First-principles data

According to r²SCAN, YF<sub>3</sub> in Pm-3m has a ν of the strongest IR band of 429 cm-1, an intensity of the strongest IR band of 1139 km/mol, a total infrared absorption intensity of 1445 km/mol and a maximum polar LO phonon wavenumber of 568 cm-1.

At the r2SCAN+rVV10 and r2SCAN level, KIn(C2O4)2·4H2O in I41/a shows a ν of the strongest IR band of 1631 cm-1, an intensity of the strongest IR band of 2735 km/mol, a total infrared absorption intensity of 16554 km/mol and a maximum polar LO phonon wavenumber of 3671 cm-1.

At the PBEsol+U level, Y6IrO12 in R-3 shows a ν of the strongest IR band of 422 cm-1, an intensity of the strongest IR band of 3621 km/mol, a total infrared absorption intensity of 20420 km/mol and a maximum polar LO phonon wavenumber of 655 cm-1.

At the r2SCAN and HSE06 level, Sr2Cu2US5 in C2/m shows a ν of the strongest IR band of 197 cm-1, an intensity of the strongest IR band of 919 km/mol, a total infrared absorption intensity of 2998 km/mol and a maximum polar LO phonon wavenumber of 346 cm-1.